DFT results

Q: What does revTPSS give for CsInCl3 (space group I4/m)?
A: The formation energy from the elements is -1.5 eV/atom.

Task: estimate the PET-OMat-S (machine-learned potential) result for Cu2NiSn3 (space group Cmmm).
Answer: formation energy from the elements -0.1 eV/atom